| Compound | Space group | Theory | Result |
|---|---|---|---|
| SnSi4Ge5 | I-4 | PBEsol | volume of the unit cell 452.5 Å³; number of atoms in the cell 20 |
| Al₃B₃N₅P | Cm | rev-vdW-DF2 | unit cell volume 291.1 Å³; number of formula units Z 2; volume per atom 12.13 Å³ |
| cubic HfO₂ | Fm3̄m | BLYP | unit cell volume 135.8 Å³; number of formula units Z 4 |
| LiMn₂Fe₂(PO₄)₄ | Pm | r2SCAN+U | volume of the unit cell (Z = 1) 284.8 Å³ |
| AcSiI | P3̄m1 | optB86b-vdW | volume of the conventional unit cell (6 atoms) 196.4 Å³ |
| K₂WBr₆ (potassium tungsten bromide) | I4/m | r2SCAN+U+rVV10 | volume of the unit cell 551.5 Å³; number of atoms in the cell 18 |
| zinc-blende InP | - | r2SCAN+D3(BJ)-ATM | volume of the conventional unit cell (Z = 4) 203.9 Å³ |
| Pb₂OF₂ | P4₂/mcm | r2SCAN | conventional cell volume (Z = 2) 204.0 Å³ |